Calculated properties

Compound	Space group	System	Functional	Remark	Result
ScSb(100)/Cu(100) interface, lattice match 3	-	-	r2SCAN+rVV10	-	interface separation energy 1.90 J m-2; d_min (film–substrate) 2.54 Å; interfacial contact potential -0.259 eV
chalcopyrite GaInP2	-	Va_Ga	r2SCAN with HSE06 band edges	-	zero-phonon transition energy for hole capture by the q = -3 defect 1.26 eV; lattice reorganization energy λ (h⁺ capture, initial q = -3) 0.13 eV; mean phonon energy E_ph for capture of a hole by the -3 charge state 22 meV; emission maximum assuming radiative hole capture by a center of charge -3 1.13 eV
SmBr3	Cmcm	evaluated at temperature T = 300 K	r2SCAN+rVV10	-	cubic anharmonic force as a percentage of the harmonic force at classical thermal displacements 18; four-phonon share of heat-carrying phonon scattering in per cent 7; tunnelling contribution as a percentage of thermal conductivity 5
NbTaMnO6	P42nm	-	r2SCAN+U	-	convex hull distance ΔE_hull 25 meV atom⁻¹; crystallographic density D_x 6.63 g/cc; energy of formation including the spin-orbit interaction -2.905 eV/atom
BaPbF2Br2	P4mm	-	revTPSS	-	theoretical electronic band gap 3.38 eV
Fm-3m ErAs(100) on P-3m1 Ba3MgNb2O9(01-11)	-	-	r2SCAN+rVV10	this method failed a lab check: work of separation	interface separation energy 1.57 J m-2
CuInSeS	Cc	Se vacancy, in the growth that favours it most	r2SCAN with HSE06 band edges	-	defect formation enthalpy with the Fermi energy at midgap 1.26 eV
SnZn2Te4	P-42m	-	r2SCAN+rVV10	-	vibrational contribution to the free energy at 50 K 20 meV atom⁻¹; vibrational contribution to the free energy at 100 K 13 meV atom⁻¹; vibrational contribution to the free energy at 200 K -15 meV atom⁻¹; vibrational contribution to the free energy at 298 K -55 meV atom⁻¹; vibrational contribution to the free energy at 600 K -220 meV atom⁻¹; vibrational contribution to the free energy at 1000 K -500 meV atom⁻¹